DFT results

At the r²SCAN level, Mn2Co3Ga (space group Cmmm, #65) shows a 11 component of the elastic stiffness tensor in Voigt notation of 309 GPa, a 12 component of the elastic stiffness tensor in Voigt notation of 44.8 GPa, a 13 component of the elastic stiffness tensor in Voigt notation of 128 GPa, a 22 component of the elastic stiffness tensor in Voigt notation of 325 GPa, a 23 component of the elastic stiffness tensor in Voigt notation of 127 GPa and a 33 component of the elastic stiffness tensor in Voigt notation of 252 GPa.
At the r²SCAN level, SrCa2Ga3 (space group Cmmm) shows a 44 component of the elastic stiffness tensor in Voigt notation of 39.6 GPa, a 55 component of the elastic stiffness tensor in Voigt notation of 40.7 GPa and a 66 component of the elastic stiffness tensor in Voigt notation of 10.5 GPa.
At the r²SCAN level, ScNiP (space group Pnma, #62) shows a 44 component of the elastic stiffness tensor in Voigt notation of 110 GPa, a 55 component of the elastic stiffness tensor in Voigt notation of 98.0 GPa and a 66 component of the elastic stiffness tensor in Voigt notation of 105 GPa.
According to r²SCAN, BaSrBiSbO6 (space group P-1, #2) has a 45 component of the elastic stiffness tensor in Voigt notation of -3.7 GPa, a 46 component of the elastic stiffness tensor in Voigt notation of 6.5 GPa and a 56 component of the elastic stiffness tensor in Voigt notation of -1.3 GPa.
At the r²SCAN level, Ba2Zn4InGa3 (space group P-4m2) shows a 11 component of the elastic stiffness tensor in Voigt notation of 97.8 GPa, a 12 component of the elastic stiffness tensor in Voigt notation of 16.7 GPa, a 13 component of the elastic stiffness tensor in Voigt notation of 37.4 GPa, a 33 component of the elastic stiffness tensor in Voigt notation of 83.9 GPa, a 44 component of the elastic stiffness tensor in Voigt notation of 42.0 GPa and a 66 component of the elastic stiffness tensor in Voigt notation of 27.3 GPa.
According to r²SCAN, Ca2TaIr4Ge3 (space group P-4m2, #115) has a 11 component of the elastic stiffness tensor in Voigt notation of 192 GPa, a 12 component of the elastic stiffness tensor in Voigt notation of 128 GPa, a 13 component of the elastic stiffness tensor in Voigt notation of 112 GPa, a 33 component of the elastic stiffness tensor in Voigt notation of 234 GPa, a 44 component of the elastic stiffness tensor in Voigt notation of 55.1 GPa and a 66 component of the elastic stiffness tensor in Voigt notation of 80.4 GPa.
According to r²SCAN, LaTa3O9 (space group Pnma, #62) has a 11 component of the elastic stiffness tensor in Voigt notation of 346 GPa, a 12 component of the elastic stiffness tensor in Voigt notation of 127 GPa, a 13 component of the elastic stiffness tensor in Voigt notation of 151 GPa, a 22 component of the elastic stiffness tensor in Voigt notation of 442 GPa, a 23 component of the elastic stiffness tensor in Voigt notation of 37.7 GPa and a 33 component of the elastic stiffness tensor in Voigt notation of 306 GPa.
At the r²SCAN+rVV10 level, LaFeP (space group P4/nmm, #129) shows a 11 component of the elastic stiffness tensor in Voigt notation of 153 GPa, a 12 component of the elastic stiffness tensor in Voigt notation of 11.9 GPa, a 13 component of the elastic stiffness tensor in Voigt notation of 24.7 GPa, a 33 component of the elastic stiffness tensor in Voigt notation of 39.0 GPa, a 44 component of the elastic stiffness tensor in Voigt notation of 24.9 GPa and a 66 component of the elastic stiffness tensor in Voigt notation of 99.8 GPa.